First-principles data

We ran r2SCAN on orthorhombic K₂Au(IO₃)₅ [Cmc2₁, #36] and found that its distance to the next valence band is 0.00 eV. We ran r2SCAN on orthorhombic TlAgS [Pnma, #62] and found that its distance to the next valence band is 0.06 eV.